Computed values

Calculations on SrMoSe3 (Pm-3m) with rMS-RPBEl yield a density of states within about 0.2 eV of the Fermi level of 0.695 states/eV per atom.

With PBEsol, we obtain for orthorhombic Ag2GeTe3 (No. 44) a density of states within about 0.2 eV of the Fermi level of 0.208 states/eV per atom, a shear modulus (Hill average) of 13.66 GPa, a Young's modulus (Hill average) of 37.48 GPa, a Poisson's ratio (Hill average) of 0.372, a longitudinal speed of sound in a polycrystal of 3.305 km/s and a transverse speed of sound in a polycrystal of 1.493 km/s.

Calculations on hexagonal TiRhGa (No. 194) with PBEsol+SOC yield a density of states within about 0.2 eV of the Fermi level of 0.594 states/eV per atom.

Calculations on PbWF6 (R-3) with optB86b-vdW yield a density of states within about 0.2 eV of the Fermi level of 1.822 states/eV per atom.

With LDA (VWN), we obtain for trigonal Ta3MoGe2C2 (No. 156) a density of states within about 0.2 eV of the Fermi level of 0.381 states/eV per atom.

With HSE06, we obtain for FeSn8 (P-62m) a density of states within about 0.2 eV of the Fermi level of 0.506 states/eV per atom.

With r2SCAN, we obtain for orthorhombic Mo3Pt5 (No. 25) (+1.2% axial strain in the [100] direction) a density of states within about 0.2 eV of the Fermi level of 0.823 states/eV per atom, an energy relative to the unstrained cell of 1.472 meV/atom and a uniaxial stress, positive in tension of 2.582 GPa.

With LDA, we obtain for monoclinic CoNiGeSi (No. 6) a density of states within about 0.2 eV of the Fermi level of 0.352 states/eV per atom.

Calculations on CoZnSi (P21/m) (on the lattice of CoAlSi) with HISS yield a density of states within about 0.2 eV of the Fermi level of 0.282 states/eV per atom.

Calculations on orthorhombic Mn4PtPdNi2 (No. 65) (P = 10 GPa) with MVS yield a density of states within about 0.2 eV of the Fermi level of 0.413 states/eV per atom, a spin polarisation near the Fermi level of -32.72 % and a largest spin moment on one atom of 3.609 μB.

Calculations on trigonal Co2Al2Si (No. 164) with PBEsol yield a density of states within about 0.2 eV of the Fermi level of 0.610 states/eV per atom, a shear modulus (Hill average) of 100.3 GPa, a Young's modulus (Hill average) of 252.0 GPa, an elastic constant C11 of 302.5 GPa, an elastic constant C12 of 136.7 GPa and an elastic constant C13 of 91.08 GPa.

With r2SCAN, we obtain for cubic Ca3HgO (No. 221) (at the lattice parameters of Ca3ZnO) a density of states within about 0.2 eV of the Fermi level of 0.534 states/eV per atom and an elastic constant C44 of 45.93 GPa.

With r2SCAN+rVV10, we obtain for orthorhombic HfIrCu (No. 63) (under biaxial strain of -1.5% in the (010) plane) a density of states within about 0.2 eV of the Fermi level of 0.516 states/eV per atom, an energy relative to the unstrained cell of 6.621 meV/atom and a mean in-plane stress, positive in tension of -4.617 GPa.

Calculations on cubic IrNi7 (No. 225) with AM05 yield a density of states within about 0.2 eV of the Fermi level of 1.817 states/eV per atom, a spin polarisation near the Fermi level of -47.94 % and a largest spin moment on one atom of 0.774 μB.

With PBEsol+SOC, we obtain for tetragonal LaMgBi2 (No. 139) (remark: doubtful) a density of states within about 0.2 eV of the Fermi level of 0.572 states/eV per atom.

Calculations on SrCo2Ge2 (I4/mmm) (on the lattice of SrRu2Ge2) with HSE06 yield a density of states within about 0.2 eV of the Fermi level of 0.411 states/eV per atom, a spin polarisation near the Fermi level of -31.66 % and a largest spin moment on one atom of 2.208 μB.

Calculations on rhombohedral MoV2S6 (No. 148) (uniaxial [11-20] strain of +2.4%, laterally clamped) with optB88-vdW yield a density of states within about 0.2 eV of the Fermi level of 0.692 states/eV per atom.

Calculations on tetragonal LaPtGe (No. 109) with HSE06 yield a density of states within about 0.2 eV of the Fermi level of 0.457 states/eV per atom.

Calculations on a (100)-oriented orthorhombic Ba2GaAsP surface (No. 59) (thickness t = 6.4 Å) with r2SCAN yield a density of states within about 0.2 eV of the Fermi level of 0.363 states/eV per atom.

With r2SCAN+SOC, we obtain for Ta2WCo (Fm-3m) (on the lattice of Ta2WRu) a density of states within about 0.2 eV of the Fermi level of 0.516 states/eV per atom, a largest spin moment on one atom of 1.516 μB and a largest orbital moment on one atom, in size of 0.103 μB.

Calculations on monoclinic Ca2LuWO6 (No. 12) with r2SCAN yield a density of states within about 0.2 eV of the Fermi level of 0.456 states/eV per atom.

Calculations on a (001)-oriented cubic Ti3Ga2N surface (No. 213) (thickness t = 8.5 Å) with HSE06 yield a density of states within about 0.2 eV of the Fermi level of 0.382 states/eV per atom.

With optB88-vdW, we obtain for VRu3 (P63/mmc) a density of states within about 0.2 eV of the Fermi level of 1.397 states/eV per atom.

Calculations on CaAgGa2Si (Imm2) with PBEsol yield a density of states within about 0.2 eV of the Fermi level of 0.204 states/eV per atom, a shear modulus (Hill average) of 37.05 GPa, a Young's modulus (Hill average) of 95.03 GPa, a Drude plasma energy (mean over directions) of 4.631 eV, a resistivity times mean free path, ρλ (mean over directions) of 20.50 10⁻¹⁶ Ω m² and a Poisson's ratio (Hill average) of 0.282.